Simulation summary

## intermetallic Au2AgCu2Ga2 (space group C2/m, No. 12)
DFT (PBEsol) results
mean density of states in a window of roughly ±0.2 eV centred on E_F: 0.263 states/eV per atom

## SrRh6Si4 (strontium rhodium silicide) (space group P-6m2, No. 187)
r2SCAN meta-GGA results
remark: metallic, and in good metals electrons carry most of the heat
ratio of bulk modulus to shear modulus: 2.14
v_l: 6.20 km s⁻¹
shear wave velocity: 3.33 km s⁻¹
mean sound velocity v_m: 3.71 km s⁻¹
Debye temperature (Θ_D): 451 K
minimal lattice thermal conductivity (k_min): 1.2 W/m-K

## Y3Au3Sb4 (yttrium gold antimonide) (space group I-43d, No. 220)
r2SCAN meta-GGA results
mean longitudinal optical phonon energy: 15 meV

## alpha-BaZr(PO4)2 (11-2)
r²SCAN+rVV10 results
surface formation energy: 0.78 J m⁻²

## Sc3Pt4In (space group R-3m), (10-10) surface, 5.3 Å film
HSE06 hybrid DFT results
remark: doubtful: it includes the strain energy of another functional's geometry
surface formation energy: 1.36 J m⁻²

## Ba4Po3S (space group Pm-3m, No. 221)
PET-MAD-S 1.6 (machine-learned potential) results
lowest optical-branch frequency at the BZ center (negative for an imaginary mode): -41.00 cm-1

## Sb4Te2Se (space group R-3m, No. 166)
r²SCAN+rVV10 results
density ρ: 6.26 g cm⁻³
E_compound − E_competing phases: 10 meV/atom
cohesive energy of the solid: 2.81 eV atom⁻¹
D(E_F): 0.02 per eV per atom

## Hf2AsSe2 (space group R-3m, No. 166)
r²SCAN+rVV10 results
shear modulus G: 30.7 GPa
Young's modulus: 76.2 GPa
Poisson ratio: 0.24
density ρ: 8.59 g cm⁻³
inverse volume compressibility: 43.3 GPa
universal anisotropy factor A_U: 2.6